First-principles data

When Si0.84Mg0.16O1.12N0.48 glass is calculated with r2SCAN+rVV10 (remark: a learned potential made the glass), the k_min(300 K) in the Cahill-Pohl model is 1.3 W/mK, the Cahill-Pohl minimum thermal conductivity at high temperature is 1.7 W/mK, the longitudinal acoustic (LA) sound velocity v_LA is 7.46 km/s and the transverse sound velocity is 4.31 km/s.